Within DFT (PBEsol), NiAs-type IrSn is found to have a minimum optical phonon frequency ω$_{min}$ at the Γ point (imaginary modes negative) of 104.4 cm^-1.

monoclinic H2 Rb2 Se1 (No. 15) was studied in DFT-LDA, where its minimum optical phonon frequency ω$_{min}$ at the Γ point (imaginary modes negative) equals -205.5 cm^-1.

Within r2SCAN meta-GGA, TeO3 (R-3c) (-1.5% biaxial strain in the (11-20) plane) is found to have a minimum optical phonon frequency ω$_{min}$ at the Γ point (imaginary modes negative) of 226.2 cm^-1, a one-third of the trace of the high-frequency dielectric tensor of 4.462 and an orientationally averaged refractive index in the long-wavelength limit of 2.112.

orthorhombic Al1 Ga4 P4 Sb1 (No. 44) was studied in GFN1-xTB (tight binding), where its minimum optical phonon frequency ω$_{min}$ at the Γ point (imaginary modes negative) equals 38.78 cm^-1.

Within HSE06 hybrid DFT, In4AlP4As (Imm2) (+1.5% biaxial strain in the (010) plane) is found to have a minimum optical phonon frequency ω$_{min}$ at the Γ point (imaginary modes negative) of 54.16 cm^-1.

rock-salt ScS (Fm-3m) (+3.6% uniaxial strain along [110]) was studied in AM05, where its minimum optical phonon frequency ω$_{min}$ at the Γ point (imaginary modes negative) equals 304.3 cm^-1.

Within r2SCAN meta-GGA, orthorhombic Pb5 Si2 Sn1 (No. 38) is found to have a minimum optical phonon frequency ω$_{min}$ at the Γ point (imaginary modes negative) of 14.25 cm^-1.

Within PET-MAD-S 1.6 (machine-learned potential), cubic Nb1 Rh12 V3 (No. 229) is found to have a minimum optical phonon frequency ω$_{min}$ at the Γ point (imaginary modes negative) of 96.85 cm^-1.